First-principles data

When La6SbS5 [C2/m] is calculated with r²SCAN+rVV10, the mean Bader charge on lanthanum atoms is 1.58 e, the mean Bader charge on antimony atoms is -1.68 e and the mean Bader charge on sulfur atoms is -1.55 e.